DFT results

When TiAl (space group P-6m2, hexagonal) is calculated with LDA, the lowest q = 0 optical phonon frequency ν<sub>opt</sub> (minus sign if imaginary) is 182.3 cm^-1.
When EuSi<sub>2</sub> (space group I4<sub>1</sub>/amd, tetragonal) is calculated with PBEsol, the lowest q = 0 optical phonon frequency ν<sub>opt</sub> (minus sign if imaginary) is 99.71 cm^-1.